r²SCAN run on orthorhombic gadolinium fluoride, evaluated at temperature T = 600 K finished: intragranular κ_lat along the a axis (grain size 100 nm) = 2.1 W m⁻¹ K⁻¹, κ_L along b in a single 100 nm grain = 2.1 W m⁻¹ K⁻¹, κ_L along c in a single 100 nm grain = 1.6 W m⁻¹ K⁻¹
r²SCAN run on PdNa2O3 in C2/m, monoclinic, evaluated at temperature T = 600 K finished: intragranular κ_lat along the a axis (grain size 100 nm) = 5.4 W m⁻¹ K⁻¹, κ_L along b in a single 100 nm grain = 4.9 W m⁻¹ K⁻¹, κ_L along c in a single 100 nm grain = 2.8 W m⁻¹ K⁻¹
r²SCAN run on Ag5LaBa2S6 in C2/m, monoclinic, evaluated at temperature T = 300 K finished: intragranular κ_lat along the a axis (grain size 100 nm) = 0.48 W m⁻¹ K⁻¹, κ_L along b in a single 100 nm grain = 0.70 W m⁻¹ K⁻¹, κ_L along c in a single 100 nm grain = 0.48 W m⁻¹ K⁻¹
r2SCAN+rVV10 run on ordered W0.5Mo0.5S2 in P-3m1, trigonal, evaluated at temperature T = 300 K finished: intragranular κ_lat along the a axis (grain size 100 nm) = 44 W m⁻¹ K⁻¹, κ_L along b in a single 100 nm grain = 44 W m⁻¹ K⁻¹, κ_L along c in a single 100 nm grain = 0.42 W m⁻¹ K⁻¹
r²SCAN run on GaCa6N5 in P6_3/mcm, hexagonal, evaluated at temperature T = 600 K finished: intragranular κ_lat along the a axis (grain size 100 nm) = 1.8 W m⁻¹ K⁻¹, κ_L along b in a single 100 nm grain = 1.8 W m⁻¹ K⁻¹, κ_L along c in a single 100 nm grain = 2.0 W m⁻¹ K⁻¹
r2SCAN+U run on CrMnGeO6 in P4_2nm, tetragonal, evaluated at temperature T = 600 K finished: intragranular κ_lat along the a axis (grain size 100 nm) = 7.9 W m⁻¹ K⁻¹, κ_L along b in a single 100 nm grain = 7.9 W m⁻¹ K⁻¹, κ_L along c in a single 100 nm grain = 9.1 W m⁻¹ K⁻¹
r2SCAN+U run on CrY2SbO7 in Imma, orthorhombic, evaluated at temperature T = 300 K finished: intragranular κ_lat along the a axis (grain size 100 nm) = 2.8 W m⁻¹ K⁻¹, κ_L along b in a single 100 nm grain = 3.0 W m⁻¹ K⁻¹, κ_L along c in a single 100 nm grain = 2.6 W m⁻¹ K⁻¹
r²SCAN run on aluminum sulfide (Al2S3) in R-3c, rhombohedral, evaluated at temperature T = 300 K finished: intragranular κ_lat along the a axis (grain size 100 nm) = 6.9 W m⁻¹ K⁻¹, κ_L along b in a single 100 nm grain = 6.9 W m⁻¹ K⁻¹, κ_L along c in a single 100 nm grain = 8.8 W m⁻¹ K⁻¹
r2SCAN+rVV10 run on CdBiSe2Br in Pnma, orthorhombic, evaluated at temperature T = 300 K finished: intragranular κ_lat along the a axis (grain size 100 nm) = 0.54 W m⁻¹ K⁻¹, κ_L along b in a single 100 nm grain = 0.95 W m⁻¹ K⁻¹, κ_L along c in a single 100 nm grain = 0.52 W m⁻¹ K⁻¹
r²SCAN run on Ga2Zn3Se6 in R3, rhombohedral, evaluated at temperature T = 300 K finished: intragranular κ_lat along the a axis (grain size 100 nm) = 2.5 W m⁻¹ K⁻¹, κ_L along b in a single 100 nm grain = 2.5 W m⁻¹ K⁻¹, κ_L along c in a single 100 nm grain = 3.0 W m⁻¹ K⁻¹
r²SCAN run on MoVAlO7 in Pnma, orthorhombic, evaluated at temperature T = 600 K finished: intragranular κ_lat along the a axis (grain size 100 nm) = 1.2 W m⁻¹ K⁻¹, κ_L along b in a single 100 nm grain = 2.9 W m⁻¹ K⁻¹, κ_L along c in a single 100 nm grain = 1.1 W m⁻¹ K⁻¹
r²SCAN run on calcium orthogermanate (Ca2GeO4) in Fddd, orthorhombic, evaluated at temperature T = 600 K finished: intragranular κ_lat along the a axis (grain size 100 nm) = 2.8 W m⁻¹ K⁻¹, κ_L along b in a single 100 nm grain = 3.2 W m⁻¹ K⁻¹, κ_L along c in a single 100 nm grain = 3.3 W m⁻¹ K⁻¹
r2SCAN+U run on SnCr2MnO6 in R3, rhombohedral, evaluated at temperature T = 300 K finished: intragranular κ_lat along the a axis (grain size 100 nm) = 7.4 W m⁻¹ K⁻¹, κ_L along b in a single 100 nm grain = 7.4 W m⁻¹ K⁻¹, κ_L along c in a single 100 nm grain = 7.2 W m⁻¹ K⁻¹
r²SCAN run on IrScSr3O6 in R-3c, rhombohedral, evaluated at temperature T = 600 K finished: intragranular κ_lat along the a axis (grain size 100 nm) = 2.1 W m⁻¹ K⁻¹, κ_L along b in a single 100 nm grain = 2.1 W m⁻¹ K⁻¹, κ_L along c in a single 100 nm grain = 3.9 W m⁻¹ K⁻¹
r2SCAN+U run on SrMgNiP2O8 in P-1, triclinic, evaluated at temperature T = 600 K finished: intragranular κ_lat along the a axis (grain size 100 nm) = 1.7 W m⁻¹ K⁻¹, κ_L along b in a single 100 nm grain = 1.4 W m⁻¹ K⁻¹, κ_L along c in a single 100 nm grain = 1.4 W m⁻¹ K⁻¹